Calculated properties

PdNiAg2 in Pmmm, orthorhombic by r2SCAN meta-GGA (remark: another spin order may be lower) -> magnetic moment 0.82 μB/formula unit
TlCrS2 in R-3m, rhombohedral by DFT (PBE) -> magnetic moment 3.0 μB/formula unit
BaAgF6 in P-1 by r2SCAN+rVV10 -> magnetic moment 0.00 μB/formula unit
ZnGa2TiN4 in P21 by r2SCAN meta-GGA -> magnetic moment 0.00 μB/formula unit
FePt4Co3 in P-4m2 by DFT (PBEsol) (remark: another spin order may be lower) -> magnetic moment 9.15 μB/formula unit
Mn2F3I in Cm, monoclinic by r2SCAN+rVV10 (remark: not the ground state) -> magnetic moment 10.00 μB/formula unit
SmPd2Au3 in R3m, rhombohedral by DFT-LDA (remark: 4f moments left out) -> magnetic moment 0.00 μB/formula unit
Y2MoO5(O2) in Cc, monoclinic by r2SCAN+rVV10 -> magnetic moment 0.00 μB/formula unit
perovskite KUO3 by r2SCAN meta-GGA (remark: other calculations of this phase find no net moment) -> magnetic moment 1.0 μB/formula unit
Ag8Ga7AlO16 in R-3m by HSE06 hybrid DFT -> magnetic moment 0.00 μB/formula unit
CsNaCl2 in R-3m by r2SCAN+rVV10 -> magnetic moment 0.00 μB/formula unit
ScIn2P3S12 in I-4, tetragonal by r2SCAN+rVV10 -> magnetic moment 0.00 μB/formula unit
Yb2CdSe4 in Fd-3m, cubic by r2SCAN+rVV10 -> magnetic moment 0.00 μB/formula unit
RbH in Cmcm by r2SCAN+rVV10 -> magnetic moment 0.00 μB/formula unit
KLa2FeO6 in R-3, rhombohedral by PBEsol+SOC (remark: another spin order may be lower) -> magnetic moment 3.00 μB/formula unit
Cu2ZnSiSeS3 in Cm, monoclinic by HSE06 hybrid DFT -> magnetic moment 0.00 μB/formula unit
SmCu2Ge2 in I4/mmm, tetragonal by PBEsol+SOC (remark: not the ground state) -> magnetic moment 5.61 μB/formula unit
MnGa in Pm-3m, cubic by DFT-LDA (remark: another spin order may be lower) -> magnetic moment 1.68 μB/formula unit
Ba2Nb7O8S2 in I4/mmm, tetragonal by r2SCAN meta-GGA -> magnetic moment 0.00 μB/formula unit
Rb3TeBr in P4/nmm by r2SCAN meta-GGA -> magnetic moment 0.00 μB/formula unit
AlVO4 in I41md, tetragonal by r2SCAN+rVV10 -> magnetic moment 0.00 μB/formula unit
CoNiSi in Pnma, orthorhombic by DFT (PBE) -> magnetic moment 0.1 μB/formula unit
TiCl2 in P63/mmc, hexagonal by r2SCAN+D4 -> magnetic moment 0.00 μB/formula unit
HgCd3Se4 in Pmn21, orthorhombic by r2SCAN+rVV10 -> magnetic moment 0.00 μB/formula unit